{"formula": "KPb2Cl5", "sg": "P21/c", "experiment": "band gap = 4.79 eV (monoclinic)", "xc": "PBE0", "remark": "it relaxed far from the starting structure", "calculated band-gap energy [eV]": 5.3}
{"formula": "SrAs2Se3S", "sg": "P1, No. 1", "case": "ordering with P1 symmetry, 36% of pairs unlike", "xc": "HSE06", "energy measured from that of the P1 ordering with an unlike-pair fraction of 54% [meV per atom]": 15.21}
{"formula": "Sc5Sn2Si2", "sg": "Cmce, No. 64", "xc": "r2SCAN", "DOS at the Fermi level (SOC included) [per eV per atom]": 0.36}
{"formula": "rock salt MnTe", "sg": "Fm-3m, No. 225", "experiment": "MnTe (hexagonal, P63/mmc): Curie-Weiss temperature = -692 K (magnetic susceptibility); MnTe (phase not stated): Néel temperature = 307 K (hexagonal layers of Mn ions)", "xc": "r2SCAN", "TN [K]": 76, "mean-field ordering temperature [K]": 124, "asymptotic Curie temperature [K]": -293, "magnon band width [meV]": 15, "largest spin-wave velocity [km s⁻¹]": 9.6}
{"formula": "BaZnCoF6", "sg": "C2/c, No. 15", "xc": "HSE06", "max. abs. magnetic moment per Co atom (within atomic spheres) [Bohr magnetons]": 2.65}
{"formula": "W2MoAl7Co", "sg": "Cm, No. 8", "xc": "HSE06", "calculated band-gap energy [eV]": 0.0}
{"formula": "EuVO4", "case": "(001) surface slab, thickness ~11 Å, S replacing the outermost O atoms", "xc": "PBEsol", "E_vac − EF [eV]": 5.1}
{"formula": "monoclinic Sm2MoO6", "xc": "r2SCAN", "remark": "4f levels left out", "energy above the convex hull [meV per atom]": 0.0, "ρ_calc [g/cm3]": 6.73}
{"formula": "In2TiO5", "sg": "Pnma", "case": "electrons", "xc": "r2SCAN+SOC", "S (600 K, doping 1e+18 cm⁻³) [uV/K]": -438, "S (600 K, doping 1e+19 cm⁻³) [uV/K]": -245, "S (600 K, doping 1e+20 cm⁻³) [uV/K]": -90}
{"formula": "MnCu3", "sg": "I4/mmm, No. 139", "xc": "PBEsol", "intrinsic resistivity at 300 K [μΩ·cm]": 4}
{"formula": "V2W2O11", "sg": "Pbam, No. 55", "case": "face: (0 0 1)", "xc": "r2SCAN", "relative area of the most exposed facet family in the Wulff construction [%]": 52, "flatness of the equilibrium crystal shape": 1.05, "sphericity (Wulff construction)": 0.83}
{"formula": "La3FeGa3Ge2", "sg": "P-62m, No. 189", "xc": "r2SCAN", "ΔEf [eV atom⁻¹]": -0.6}